First-principles data

[HSE06] Ge5MoRh4 (space group P4/mmm) (remark: without LO-TO splitting): highest zone-center phonon = 217 cm-1
[r2SCAN] Cu3OF5 (space group P-1): bulk over shear modulus = 2.39, longitudinal sound speed = 5.16 km/s, transverse sound speed = 2.67 km/s, mean sound speed = 2.99 km/s, Debye temperature = 401 K, minimum lattice thermal conductivity = 1.2 W/(m K)
[r2SCAN] NbVW6 (space group P4/mmm) (remark: metallic, and in good metals electrons carry most of the heat): bulk over shear modulus = 2.27, longitudinal sound speed = 5.26 km/s, transverse sound speed = 2.77 km/s, mean sound speed = 3.10 km/s, Debye temperature = 368 K, minimum lattice thermal conductivity = 0.96 W/(m K)
[anisotropic Eliashberg theory in r²SCAN] Nb4MoSiP2 (space group I4/mcm), spin-orbit: if heavy: superconducting temperature by anisotropic Eliashberg theory in r2SCAN, with any correction for spin-orbit coupling = 1.3 K
[r2SCAN] RuScH (space group Pmma): resistivity times mean free path along worst axis = 33.2 ×10⁻¹⁶ Ω m²
[r2SCAN] In2ZnY3 (space group P4/mmm): field gradient Vzz (Zn) = 2.93 ×10²¹ V/m², field gradient's asymmetry (Zn) = 0.00, quadrupole coupling size (Zn) = 8.64 MHz, highest NQR line (Zn) = 2.59 MHz, field gradient Vzz (In) = -5.86 ×10²¹ V/m², field gradient's asymmetry (In) = 0.00
[r2SCAN] Pt4Pd4Co (space group I4/mmm): magnetisation = 0.46 T, spin polarisation at Fermi level = -38 %
[r²SCAN+rVV10 with HSE06 band edges] Ta(110) on ZrO2(101) (tetragonal zirconia structure): electron barrier = 1.43 eV
[r2SCAN] BaVN2 (space group Cmce), at 300 K: frequency below which heat is carried (50%) = 68 cm-1, frequency below which heat is carried (90%) = 326 cm-1
[HSE06+SOC] MgCa4F10 (space group I4/m), conduction-band electrons: Seebeck coefficient at 900 K (doping 1e+18 per cm³) = -561 μV/K, Seebeck coefficient at 900 K (doping 1e+19 per cm³) = -364 μV/K, Seebeck coefficient at 900 K (doping 1e+20 per cm³) = -177 μV/K
[r2SCAN] Al2Zn3Ag4 (space group P-1): root-mean-square Fermi velocity = 11.85 10⁵ m/s, plasma frequency along a = 6.87 eV, plasma frequency along b = 6.44 eV, plasma frequency along c = 7.04 eV
[PET-OMAD-S (machine-learned potential)] CaPb2AsBr2Cl (space group P4/mmm): lowest optical phonon at the zone centre (negative if imaginary) = 22.80 cm⁻¹